Computed values

Mg8PdIn2 in I4/mmm | r2SCAN meta-GGA | volume per atom: 21.5 A^3/atom
Bi2S2Se in Immm | WC | volume per atom: 29.5 A^3/atom
AlInGa2N3As in Cm | HSE06 hybrid DFT | volume per atom: 14.4 A^3/atom
ordered Sn0.5Ge0.5 in P-6m2 | MS-B86bl | volume per atom: 29.3 A^3/atom